compound & space group & system & functional & remark & result \\
\hline
zinc-blende GeSi & - & Ir$_{\mathrm{Ge}}$ center & r2SCAN with HSE06 band edges & - & trap level E$_{t}$ − E$_{v}$ (1+/0) 0.27 eV; donor ionization energy (1+/0) 0.83 eV \\
orthorhombic CsBF$_{4}$ & Pnma & H$_{\mathrm{i}}$ center & DD-RSH-CAM & - & trap level E$_{t}$ − E$_{v}$ (1+/1−) 10.06 eV; trap depth E$_{c}$ − E$_{t}$ (1+/1−) 4.86 eV \\
rhombohedral zinc palladium fluoride ZnPdF$_{6}$ & R$\bar{3}$ & O$_{\mathrm{F}}$ center & r2SCAN with HSE06 band edges & further charges may be stable & trap level E$_{t}$ − E$_{v}$ (1+/0) 1.23 eV; donor ionization energy (1+/0) 2.64 eV \\
orthorhombic hafnium oxide HfO$_{2}$ & Pca2$_{1}$ & (Si$_{\mathrm{Hf}}$–Ta$_{\mathrm{Hf}}$) defect complex & HSE & some electrons of Si_Hf–Ta_Hf(-6) may be the host's own; Si_Hf–Ta_Hf(-6) may not be converged; some electrons of Si_Hf–Ta_Hf(-7) may be the host's own; Si_Hf–Ta_Hf(-7) may not be converged; the host may rearrange around Si_Hf–Ta_Hf(-6) & trap level E$_{t}$ − E$_{v}$ (6−/7−) 5.85 eV; trap depth E$_{c}$ − E$_{t}$ (6−/7−) 0.24 eV \\
La4Bi2O9 & P1 & Pb on Bi's site, site 1a at 0.62 0.08 0.32 & HSE & further charges may be stable & acceptor ionization energy (0/1−) 0.79 eV; trap depth E$_{c}$ − E$_{t}$ (0/1−) 2.82 eV \\
zircon-type ScVO$_{4}$ & I4$_{1}$/amd & Va$_{\mathrm{V}}$ center & HSE & further charges may be stable & trap level E$_{t}$ − E$_{v}$ (1−/2−) 3.21 eV; trap depth E$_{c}$ − E$_{t}$ (1−/2−) 1.03 eV; trap level E$_{t}$ − E$_{v}$ (2−/3−) 3.34 eV; trap depth E$_{c}$ − E$_{t}$ (2−/3−) 0.91 eV; trap level E$_{t}$ − E$_{v}$ (3−/5−) 3.41 eV; trap depth E$_{c}$ − E$_{t}$ (3−/5−) 0.83 eV \\
delta-GaSe & P6$_{3}$mc & F$_{\mathrm{Se}}$ center, 2a (0, 0, 0.36) & r2SCAN+rVV10 with HSE06 band edges & - & trap level E$_{t}$ − E$_{v}$ (1+/0) 0.71 eV; donor ionization energy (1+/0) 1.15 eV; acceptor ionization energy (0/1−) 0.85 eV; trap depth E$_{c}$ − E$_{t}$ (0/1−) 1.01 eV \\
La2Ag2O2TeSe & P4mm & Se vacancy & HSE & - & trap level E$_{t}$ − E$_{v}$ (2+/1+) 0.33 eV; trap depth E$_{c}$ − E$_{t}$ (2+/1+) 1.71 eV; trap level E$_{t}$ − E$_{v}$ (1+/0) 0.43 eV; donor ionization energy (1+/0) 1.62 eV \\
Ca6Bi2AsP & P21/c & C on Bi's site & DD-RSH-CAM & - & trap level E$_{t}$ − E$_{v}$ (3+/2+) 0.21 eV; trap depth E$_{c}$ − E$_{t}$ (3+/2+) 1.27 eV; acceptor ionization energy (0/1−) 1.02 eV; trap depth E$_{c}$ − E$_{t}$ (0/1−) 0.47 eV \\
cubic gallium aluminum arsenide GaAl$_{3}$As$_{4}$ & P$\bar{4}$3m & Al$_{\mathrm{i}}$ center & r2SCAN with HSE06 band edges & further charges may be stable & trap level E$_{t}$ − E$_{v}$ (1+/0) 1.88 eV; donor ionization energy (1+/0) 0.02 eV \\
kyawthuite (BiSbO$_{4}$) & - & N$_{\mathrm{O}}$ center, site (0.19, 0.46, 0.68), multiplicity 8, Wyckoff letter f & r2SCAN with HSE06 band edges & - & trap level E$_{t}$ − E$_{v}$ (1+/0) 1.25 eV; donor ionization energy (1+/0) 3.05 eV; acceptor ionization energy (0/1−) 2.08 eV; trap depth E$_{c}$ − E$_{t}$ (0/1−) 2.21 eV \\
Mg2OSe & Pmmn & O on Se's site & HSE & further charges may be stable & trap level E$_{t}$ − E$_{v}$ (0/2−) 3.50 eV; trap depth E$_{c}$ − E$_{t}$ (0/2−) 0.07 eV \\
monoclinic GeAs$_{2}$O$_{4}$ & P2$_{1}$/c & Cl$_{\mathrm{O}}$ center, 4e site (0.46, 0.11, 0.75) & r2SCAN with HSE06 band edges & further charges may be stable & trap level E$_{t}$ − E$_{v}$ (1+/1−) 2.08 eV; trap depth E$_{c}$ − E$_{t}$ (1+/1−) 1.90 eV \\
AgCdInSe3 & Cm & In vacancy & r2SCAN+rVV10 with HSE06 band edges & further charges may be stable & trap level E$_{t}$ − E$_{v}$ (1+/1−) 0.16 eV; trap depth E$_{c}$ − E$_{t}$ (1+/1−) 0.58 eV \\
clinobarylite (BaBe$_{2}$Si$_{2}$O$_{7}$) & - & Al$_{\mathrm{Be}}$ center & HSE & - & trap level E$_{t}$ − E$_{v}$ (1+/1−) 6.23 eV; trap depth E$_{c}$ − E$_{t}$ (1+/1−) 1.40 eV; trap level E$_{t}$ − E$_{v}$ (1−/3−) 7.42 eV; trap depth E$_{c}$ − E$_{t}$ (1−/3−) 0.21 eV \\
orthorhombic barium zinc tin sulfide BaZnSnS$_{4}$ & Fdd2 & Ni$_{\mathrm{Sn}}$ center, Wyckoff 16b, (x, y, z) = (0.07, 0.38, 0.29) & r2SCAN+rVV10 with HSE06 band edges & further charges may be stable & trap level E$_{t}$ − E$_{v}$ (2+/1+) 0.12 eV; trap depth E$_{c}$ − E$_{t}$ (2+/1+) 3.30 eV; trap level E$_{t}$ − E$_{v}$ (1+/0) 0.51 eV; donor ionization energy (1+/0) 2.90 eV; acceptor ionization energy (0/1−) 1.22 eV; trap depth E$_{c}$ − E$_{t}$ (0/1−) 2.20 eV \\
monoclinic yttrium copper selenide YCuSe$_{2}$ & C2/m & F$_{\mathrm{Se}}$ center, Wyckoff site 4i, x = 0.38, y = 0, z = 0.71 & HSE & - & trap level E$_{t}$ − E$_{v}$ (1+/1−) 1.76 eV; trap depth E$_{c}$ − E$_{t}$ (1+/1−) 0.21 eV \\
orthorhombic Cu$_{2}$HgSiSe$_{2}$S$_{2}$ & Fmm2 & V$_{\mathrm{Se}}$ center & HSE & - & trap level E$_{t}$ − E$_{v}$ (2+/0) 0.20 eV; trap depth E$_{c}$ − E$_{t}$ (2+/0) 1.12 eV; acceptor ionization energy (0/1−) 1.25 eV; trap depth E$_{c}$ − E$_{t}$ (0/1−) 0.06 eV \\
orthorhombic YPS & Pnma & Br$_{\mathrm{S}}$ center, direct coordinates 0.49 0.25 0.69, Wyckoff symbol 4c & DD-RSH-CAM & - & trap level E$_{t}$ − E$_{v}$ (1+/0) 0.85 eV; donor ionization energy (1+/0) 0.01 eV \\
ZnBeTe2 & Pmn21 & Zn vacancy & HSE & further charges may be stable & trap level E$_{t}$ − E$_{v}$ (1−/2−) 0.55 eV; trap depth E$_{c}$ − E$_{t}$ (1−/2−) 2.02 eV \\
tetragonal CuInSiS$_{4}$ & I$\bar{4}$ & Tm$_{\mathrm{In}}$ center & HSE & 4f levels left out & trap level E$_{t}$ − E$_{v}$ (0/2−) 2.69 eV; trap depth E$_{c}$ − E$_{t}$ (0/2−) 0.03 eV \\
orthorhombic BaCaMgSbP & Cmc2$_{1}$ & Li$_{\mathrm{Mg}}$ center & HSE & - & acceptor ionization energy (0/1−) 0.04 eV; trap depth E$_{c}$ − E$_{t}$ (0/1−) 1.26 eV \\
scheelite-type LuVO$_{4}$ & I4$_{1}$/a & N$_{\mathrm{O}}$ center & HSE & further charges may be stable & trap level E$_{t}$ − E$_{v}$ (3+/1+) 1.86 eV; trap depth E$_{c}$ − E$_{t}$ (3+/1+) 2.31 eV; trap level E$_{t}$ − E$_{v}$ (1+/0) 1.96 eV; donor ionization energy (1+/0) 2.21 eV; acceptor ionization energy (0/1−) 2.05 eV; trap depth E$_{c}$ − E$_{t}$ (0/1−) 2.12 eV \\
monoclinic Bi$_{2}$O$_{2}$(SO$_{4}$) & C2/c & V$_{\mathrm{O}}$ center, site (0.25, 0.47, 0.62), multiplicity 8, Wyckoff letter f & DD-RSH-CAM & further charges may be stable & trap level E$_{t}$ − E$_{v}$ (2+/0) 3.06 eV; trap depth E$_{c}$ − E$_{t}$ (2+/0) 1.74 eV \\